PBEsol+U gives Sr<sub>2</sub>RuO<sub>5</sub> (strontium ruthenium oxide) (Pnma) (remark: has imaginary modes; without LO-TO splitting) a highest phonon wavenumber at q = 0 (without LO–TO splitting) of 740 1/cm.

EAM (force field) gives TaNi5 (Cmmm) (-2.25% biaxial strain in the (001) plane) a lowest optical phonon frequency at Γ (imaginary shown as negative) of 142.6 1/cm.